Simulation summary

Formula & Symmetry & System & Theory & Remark & Result \\
\hline
beta-TeO2 & Pbca & electrons & r2SCAN with spin–orbit coupling & - & maximum PF/τ at 300 K 3.5 ×10¹⁰ W/(m K² s); maximum PF/τ at 600 K 9.2 ×10¹⁰ W/(m K² s); maximum PF/τ at 900 K 15 ×10¹⁰ W/(m K² s) \\
Al$_2$Cu$_2$Se$_3$Te & C2 & mobile holes (h⁺) & HSE06 with spin–orbit coupling & - & maximum PF/τ at 300 K 11 ×10¹⁰ W/(m K² s); maximum PF/τ at 600 K 35 ×10¹⁰ W/(m K² s); maximum PF/τ at 900 K 56 ×10¹⁰ W/(m K² s) \\
kesterite copper zinc germanium selenide & - & mobile holes (h⁺) & HSE06 with spin–orbit coupling & - & (PF/τ)_max (300 K, abs(S) ≥ 100 μV/K) 7.7 ×10¹⁰ W/(m K² s) \\
potassium lutetium sulfide (KLuS$_2$) & R-3m & electrons as charge carriers & r2SCAN with spin–orbit coupling & - & maximum PF/τ at 300 K 13 ×10¹⁰ W/(m K² s); maximum PF/τ at 600 K 35 ×10¹⁰ W/(m K² s); maximum PF/τ at 900 K 64 ×10¹⁰ W/(m K² s) \\
NaSb & P21/c & holes & HSE06 with spin–orbit coupling & - & (PF/τ)_max (300 K, abs(S) ≥ 100 μV/K) 11 ×10¹⁰ W/(m K² s) \\
HgZn3S4 & Pmn21 & electrons & HSE06 with spin–orbit coupling & - & maximum PF/τ at 300 K 1.8 ×10¹⁰ W/(m K² s); maximum PF/τ at 600 K 4.8 ×10¹⁰ W/(m K² s); maximum PF/τ at 900 K 8.4 ×10¹⁰ W/(m K² s) \\
La$_3$N$_2$Sb & Pmmn & mobile holes (h⁺) & HSE06 with spin–orbit coupling & - & maximum PF/τ at 300 K 5.8 ×10¹⁰ W/(m K² s); maximum PF/τ at 600 K 16 ×10¹⁰ W/(m K² s); maximum PF/τ at 900 K 24 ×10¹⁰ W/(m K² s) \\
Ba$_2$Sn & Pnma & mobile holes (h⁺) & r2SCAN with spin–orbit coupling & The undoped crystal's own electrons and holes change the coefficient by 10 μV/K or more up to 10¹⁹ per cm³ at 600 K and up to 10²⁰ at 900 K, and the second set's often at heavier doping and lower temperature too. Those values, of which some even have their sign reversed, hang on the gap, and on giving electrons and holes the same relaxation time. r2SCAN usually makes a gap too narrow. HSE06 gives these bands a gap of 0.38 eV & (PF/τ)_max (300 K, abs(S) ≥ 100 μV/K) 3.7 ×10¹⁰ W/(m K² s) \\
gamma-Cu$_3$S$_3$Sb & - & electrons as charge carriers & HSE06 with spin–orbit coupling & - & maximum PF/τ at 300 K 14 ×10¹⁰ W/(m K² s); maximum PF/τ at 600 K 29 ×10¹⁰ W/(m K² s); maximum PF/τ at 900 K 39 ×10¹⁰ W/(m K² s) \\
Ba$_3$O$_9$TiZr$_2$ & P-3m1 & electrons as charge carriers & r2SCAN with spin–orbit coupling & - & maximum PF/τ at 300 K 24 ×10¹⁰ W/(m K² s); maximum PF/τ at 600 K 59 ×10¹⁰ W/(m K² s); maximum PF/τ at 900 K 81 ×10¹⁰ W/(m K² s) \\
BaZnBi2 & I4/mmm & electrons & HSE06 with spin–orbit coupling & - & maximum PF/τ at 300 K 57 ×10¹⁰ W/(m K² s); maximum PF/τ at 600 K 96 ×10¹⁰ W/(m K² s); maximum PF/τ at 900 K 96 ×10¹⁰ W/(m K² s) \\
C$_6$H$_6$CdN$_4$O$_4$ & P-1 & electrons as charge carriers & r2SCAN with spin–orbit coupling & The electrons are so heavy that they may hop rather than move in bands, which the calculation assumes & maximum PF/τ at 300 K 4.5 ×10¹⁰ W/(m K² s); maximum PF/τ at 600 K 3.8 ×10¹⁰ W/(m K² s); maximum PF/τ at 900 K 4.2 ×10¹⁰ W/(m K² s) \\
InSbS & C2/m & electrons & HSE06 with spin–orbit coupling & - & (PF/τ)_max (300 K, abs(S) ≥ 100 μV/K) 3.6 ×10¹⁰ W/(m K² s); (PF/τ)_max (600 K, abs(S) ≥ 100 μV/K) 11 ×10¹⁰ W/(m K² s); (PF/τ)_max (900 K, abs(S) ≥ 100 μV/K) 51 ×10¹⁰ W/(m K² s) \\
CaP & P-62m & holes & r2SCAN with spin–orbit coupling & The undoped crystal's own electrons and holes change the coefficient by 10 μV/K or more up to 10¹⁸ per cm³ at 600 K and up to 10¹⁹ at 900 K, and the second set's often at heavier doping and lower temperature too. Those values, of which some even have their sign reversed, hang on the gap, and on giving electrons and holes the same relaxation time. r2SCAN usually makes a gap too narrow. HSE06 gives these bands a gap of 0.97 eV & maximum PF/τ at 300 K 5.8 ×10¹⁰ W/(m K² s); maximum PF/τ at 600 K 16 ×10¹⁰ W/(m K² s); maximum PF/τ at 900 K 28 ×10¹⁰ W/(m K² s) \\
post-aragonite SrCO3 & Pmmn & electrons & r2SCAN with spin–orbit coupling & - & maximum PF/τ at 300 K 37 ×10¹⁰ W/(m K² s); maximum PF/τ at 600 K 60 ×10¹⁰ W/(m K² s); maximum PF/τ at 900 K 70 ×10¹⁰ W/(m K² s) \\
AsLaO$_2$Ti & Cmcm & mobile holes (h⁺) & HSE06 with spin–orbit coupling & - & maximum PF/τ at 300 K 6.9 ×10¹⁰ W/(m K² s); maximum PF/τ at 600 K 15 ×10¹⁰ W/(m K² s); maximum PF/τ at 900 K 16 ×10¹⁰ W/(m K² s) \\
InSbTe$_3$ & P2$_1$/m & mobile holes (h⁺) & HSE06 with spin–orbit coupling & - & maximum PF/τ at 300 K 8.3 ×10¹⁰ W/(m K² s); maximum PF/τ at 600 K 18 ×10¹⁰ W/(m K² s); maximum PF/τ at 900 K 23 ×10¹⁰ W/(m K² s) \\
quartz-type boron arsenate & - & electrons as charge carriers & r2SCAN with spin–orbit coupling & - & maximum PF/τ at 300 K 3.1 ×10¹⁰ W/(m K² s); maximum PF/τ at 600 K 8.5 ×10¹⁰ W/(m K² s); maximum PF/τ at 900 K 14 ×10¹⁰ W/(m K² s) \\
ZnAlON & Pca21 & holes & HSE06 with spin–orbit coupling & - & maximum PF/τ at 300 K 8.4 ×10¹⁰ W/(m K² s); maximum PF/τ at 600 K 22 ×10¹⁰ W/(m K² s); maximum PF/τ at 900 K 34 ×10¹⁰ W/(m K² s) \\
foordite tin niobate & - & electrons as charge carriers & HSE06 with spin–orbit coupling & - & maximum PF/τ at 300 K 15 ×10¹⁰ W/(m K² s); maximum PF/τ at 600 K 22 ×10¹⁰ W/(m K² s) \\
Li$_2$MgSi & P-43m & mobile holes (h⁺) & r2SCAN with spin–orbit coupling & The undoped crystal's own electrons and holes change the coefficient by 10 μV/K or more up to 10¹⁹ per cm³ at 600 K and up to 10²⁰ at 900 K, and the second set's often at heavier doping and lower temperature too. Those values hang on the gap, and on giving electrons and holes the same relaxation time. r2SCAN usually makes a gap too narrow. HSE06 gives these bands a gap of 0.49 eV & maximum PF/τ at 300 K 37 ×10¹⁰ W/(m K² s); maximum PF/τ at 600 K 77 ×10¹⁰ W/(m K² s); maximum PF/τ at 900 K 120 ×10¹⁰ W/(m K² s) \\
HfMg$_3$N$_6$Ti$_2$ & C2/m & mobile holes (h⁺) & r2SCAN with spin–orbit coupling & The undoped crystal's own electrons and holes change the coefficient by 10 μV/K or more up to 10¹⁹ per cm³ at 900 K, and the second set's often at heavier doping and lower temperature too. Those values hang on the gap, and on giving electrons and holes the same relaxation time. r2SCAN usually makes a gap too narrow. HSE06 gives these bands a gap of 1.49 eV & maximum PF/τ at 300 K 14 ×10¹⁰ W/(m K² s); maximum PF/τ at 600 K 44 ×10¹⁰ W/(m K² s); maximum PF/τ at 900 K 75 ×10¹⁰ W/(m K² s) \\
PbSb2Te4 & R-3m & holes & HSE06 with spin–orbit coupling & - & maximum PF/τ at 300 K 13 ×10¹⁰ W/(m K² s); maximum PF/τ at 600 K 32 ×10¹⁰ W/(m K² s); maximum PF/τ at 900 K 53 ×10¹⁰ W/(m K² s) \\
perovskite potassium zinc fluoride & - & electrons as charge carriers & HSE06 with spin–orbit coupling & - & maximum PF/τ at 300 K 2.8 ×10¹⁰ W/(m K² s); maximum PF/τ at 600 K 8.0 ×10¹⁰ W/(m K² s); maximum PF/τ at 900 K 14 ×10¹⁰ W/(m K² s) \\